Calculated properties

Pd₂Co₃ (space group I4/mmm, no. 139) / MEAM (force field) / cell volume (10 atoms) 125.5 Å³
rhodium monoboride (space group F4̄3m, no. 216) / HSE06+D3 / cell volume 95.20 Å³ / number of formula units Z 4
BaCaSe2 (space group P4/mmm) / DFT-LDA / cell volume 120.2 Å³ / number of formula units Z 1 / volume per atom 30.05 Å³
Cu₃AuNi₂ (space group P4/mmm, no. 123) / HISS / cell volume 73.57 Å³ / number of formula units Z 1
Ca4SbTe2Br (space group Cccm) / r²SCAN / cell volume 1021 Å³ / number of atoms in the cell 32
Al₂CoIr (space group P4/mmm, no. 123) / BEEF-vdW / cell volume 205.6 Å³ / number of formula units Z 4
Rh₄Ca₃K₉Si₄ (space group P4/mmm, no. 123) / r²SCAN / cell volume (20 atoms) 808.4 Å³
boron nitride (space group Fmm2, no. 42) / DFT-LDA / cell volume 69.00 Å³ / number of formula units Z 4 / volume per atom 8.625 Å³
CuAl2-type NiTa₂ / EAM (force field) / cell volume (12 atoms) 185.2 Å³ / volume per atom 15.43 Å³
La2Zn3Ag5 (space group C2) / GGA-PBEsol / cell volume 413.7 Å³ / number of formula units Z 2
RhSr₃TlO₆ (space group R3̄c, no. 167) / r²SCAN / cell volume (hexagonal axes) 942.5 Å³ / number of atoms in the cell 66
AlGaIrRu (space group F4̄3m, no. 216) / r²SCAN / cell volume 214.9 Å³ / number of formula units Z 4